When tetragonal Pt₂MoW in I4/mmm (on the lattice of WMoRh2) is calculated with PBEsol, the electronic DOS in a window of about ±0.2 eV centered on the Fermi energy is 0.904 states/eV per atom, the mean magnitude of the group velocity on the Fermi surface is 3.773 10⁵ m/s, the Drude ħω_p (rms average over x, y and z) is 5.288 eV, the Drude plasma frequency for light polarized in the basal plane is 5.134 eV, the c-axis Drude plasma frequency is 5.583 eV and the product of resistivity and electron mean free path, averaged over directions is 8.463 10⁻¹⁶ Ω m².
When monoclinic ZrSc₅N₆ in C2/m is calculated with r2SCAN, the DOS at EF is 0.13 per eV per atom.
We ran r2SCAN on orthorhombic GaRh₅Y₆ in Immm and found that its average QTAIM charge of Y is 1.60 e, its average QTAIM charge of Rh is -1.70 e and its average QTAIM charge of Ga is -1.13 e.
We ran HSEsol on hexagonal Pt₃Ti₅ in P6₃/mcm and found that its electronic DOS in a window of about ±0.4 eV centered on the Fermi energy is 0.643 states/eV per atom.
When tetragonal AlPtTa₂ in P4mm is calculated with r2SCAN, the real permittivity ε′ at 633 nm is 2.8 and the imaginary permittivity ε″ at 633 nm is 33.
We ran r2SCAN on monoclinic RhNiKS₃ in P2₁/m and found that its conduction-band effective mass is 8.90 mₑ.
We ran HSE06 on P vacancy in β-RuP4 in P-1 (site 2i at 0.27 0.43 0.45) (remark: further charges may be stable) and found that its ε(+1/0) − Ev is 0.68 eV, its Ec − ε(+1/0) is 1.24 eV, its ε(0/-1) − Ev is 1.09 eV, its Ec − ε(0/-1) is 0.84 eV, its ε(-1/-2) − Ev is 1.51 eV and its Ec − ε(-1/-2) is 0.42 eV.
We ran r2SCAN on orthorhombic Cu₂GeO₃ in Imm2 (remark: has imaginary modes) and found that its most imaginary phonon frequency is -100 cm⁻¹.
We ran r2SCAN on tetragonal In₅RuCa in P4/mmm and found that its calculated E_gap is 0.0 eV.
When a F_O center in hexagonal yttrium hydroxide in P6₃/m is calculated with DD-RSH-CAM, the ε(+1/-1) − Ev is 5.18 eV and the Ec − ε(+1/-1) is 2.43 eV.
We ran r2SCAN on tetragonal Ga₄Ni₃Y in P4/mmm and found that its CIELAB lightness L* is 80, its redness (a*) is 1, its CIELAB b* is 6 and its chroma (C*ab) is 6.
We ran r2SCAN+rVV10 on orthorhombic Y₄PTe₃ in Cmmm and found that its Y 4d PDOS per atom integrated over occupied states is 2.2, its P 3p PDOS per atom integrated over occupied states is 3.9, its occupied P 3p band center relative to the Fermi level is -3.58 eV, its Te 5s PDOS per atom integrated over occupied states is 1.6, its occupied Te 5s band center relative to the Fermi level is -12.62 eV and its Te 5p PDOS per atom integrated over occupied states is 4.6.
We ran r2SCAN on tetragonal Al₂PtPd₉ in P4/mmm and found that its absorptive part of the interband relative permittivity at 0.5 eV is 122, its absorptive part of the interband relative permittivity at 0.75 eV is 76, its absorptive part of the interband relative permittivity at 1 eV is 57, its absorptive part of the interband relative permittivity at 1.25 eV is 43, its absorptive part of the interband relative permittivity at 1.5 eV is 32 and its absorptive part of the interband relative permittivity at 2 eV is 18.
When monoclinic NbTaHf₂C₄ in P2/m is calculated with r2SCAN, the CIELAB lightness L* is 59, the redness (a*) is 5, the CIELAB b* is -9 and the chroma (C*ab) is 11.
When a Fe_Ge center in orthorhombic Ga₂GeO₅ in Pnnm (1 in 4) is calculated with HSEsol (remark: doubtful), the calculated largest energy gap near the Fermi level is 1.825 eV.
We ran r2SCAN+rVV10 on triclinic C₂₄H₂₀Cl₂CuN₄O₄ in P1̄ and found that its C 2p PDOS per atom integrated over occupied states is 2.6, its occupied C 2p band centre relative to the VBM is -5.52 eV, its O 2p PDOS per atom integrated over occupied states is 4.8, its occupied O 2p band centre relative to the VBM is -4.02 eV, its Cl 3p PDOS per atom integrated over occupied states is 5.7 and its occupied Cl 3p band centre relative to the VBM is -1.31 eV.
We ran r2SCAN on orthorhombic Rh₂NbLaSb₂ in Pmn2₁ and found that its magnitude of CQ(Nb) is 13.8 MHz and its highest zero-field quadrupole resonance frequency of the Nb nuclei is 2.22 MHz.
When orthorhombic GaPt₄Y in Cmcm is calculated with r2SCAN, the ρλ along the worst axis is 42.7 ×10⁻¹⁶ Ω m².
We ran r2SCAN on tetragonal In₅FeTi in P4/mmm and found that its principal EFG component Vzz at the Ti site is -1.03 ×10²¹ V/m², its (Vxx − Vyy)/Vzz at the Ti site is 0.00, its magnitude of CQ(Ti) is 6.16 MHz, its highest zero-field quadrupole resonance frequency of the Ti nuclei is 1.32 MHz, its principal EFG component Vzz at the Fe site is 1.22 ×10²¹ V/m² and its (Vxx − Vyy)/Vzz at the Fe site is 0.00.
We ran r2SCAN+rVV10 on cubic CdTe (111)B/hexagonal MoS₂ (0001) and found that its work of separation W_sep is 0.32 J m-2, its closest atomic contact across the interface is 2.63 Å and its interfacial dipole shift is 0.23 eV.
We ran r2SCAN+SOC on tetragonal GaPt₂TiCa in I4̄m2 (remark: doubtful: it includes the strain energy of another functional's geometry) and found that its ΔEf is -0.9 eV per atom.
We ran r2SCAN+rVV10 on tetragonal Al₅AuTe₈ in P4̄2m (remark: without LO-TO splitting) and found that its ω_max(Γ) is 363 cm⁻¹.
When amorphous Si₀.₆Sr₀.₄O₁.₄₂N₀.₁₂ is calculated with a learned potential, the mass density is 3.337 g/cm³, the atomic density is 66.888 atoms/nm³ and the ⟨CN_cation⟩ is 5.161.
We ran r2SCAN+U on orthorhombic vanadium ferrite (Fe₂VO₄) in Imma and found that its maximum local moment m_max is 3.71 Bohr magnetons, its magnetization is 0.15 T and its energy of the lowest non-ferromagnetic order relative to the ferromagnetic state is -143 meV per magnetic atom. Measurements on Fe2VO4 (spinel, Fd-3m) find a saturation moment per atom of 0.103 μB (4.2 K, at 11 kG, vibrating coil magnetometer).